Computed values

crystal & space group & system & functional & formation energy without structural relaxation [eV] & change in total magnetic moment [μB] \\
\hline
AgZn$_2$GaSe$_4$ & I$\bar{4}$2m & neutral gallium vacancy (V$_{\mathrm{Ga}}$), Ga-rich & r2SCAN & 4.57 & 1 \\